First-principles data

Rb2LiLuF6 (Fm-3m) was studied in r²SCAN0, where its enthalpy of formation equals -3.66 eV atom⁻¹.